DFT results

r2SCAN gives intermetallic MgHfPd2Bi2 [I-42d, #122] a Vzz(Bi) of -13.6 ×10²¹ V/m², an asymmetry parameter of the electric field gradient at Bi of 0.54, a modulus of the bismuth nuclear quadrupole coupling e²Qq/h of 139 MHz and a highest-frequency Bi NQR line of 22.6 MHz.